Q: What does r²SCAN+rVV10 with independent particles and HSE06's gap, where absorption reaches 1 per μm give for marshite (CuI) (r2SCAN+rVV10 optimized structure)?
A: The theoretical optical gap is 2.74 eV.
Experiment gives it a band gap of 2.95 eV (298 K).

Task: estimate the r²SCAN with independent particles and G0W0's gap, where absorption reaches 1 per μm result for bromellite (BeO) (geometry optimized with r2SCAN).
Answer: theoretical optical gap 11.20 eV
Experiment gives it a band gap of 10.6 eV.